Compound; Method; Result
CdI2/SnSe2 bilayer; r²SCAN+rVV10 with HSE06 band edges; conduction band lineup (CdI2 measured from SnSe2) 1.48 eV
SnS/PtS2 bilayer; r²SCAN+rVV10 with HSE06 band edges; conduction band lineup (SnS measured from PtS2) 0.923 eV